Simulation summary

Q: What does r2SCAN linear response, Monte Carlo give for cubic Fe7Sn (Im-3m) (transition: Curie)?
A: The T_C (linear response) is 1614 K.